Calculated properties

| crystal | space group | system | method | bulk elastic modulus [GPa] |
|---|---|---|---|---|
| orthorhombic WNi2Si3 (tungsten nickel silicide) | Pmc21, #26 | - | r2SCAN | 200 |
| trigonal Hf3In2C2 (hafnium indium carbide) | P-3m1, #164 | - | r2SCAN | 132 |
| tetragonal Ta2B (ditantalum boride) | I4/mcm, #140 | - | r2SCAN | 261 |
| tetragonal La2Ni3ZnGe4 (lanthanum nickel zinc germanide) | P-4m2, #115 | - | r2SCAN | 112 |
| Fe2Co3Ga | P-3m1 | - | r2SCAN | 209 |
| orthorhombic Mn-Ni-Sn compound Mn2Ni2Sn3 | Pnma, #62 | - | r2SCAN | 91 |
| Sr2CuAl | Amm2 | - | r2SCAN | 30 |
| tetragonal Pd-Al-Ga compound Pd2AlGa | P4/mmm, #123 | 2 + 2 superlattice | PBEsol | 163 |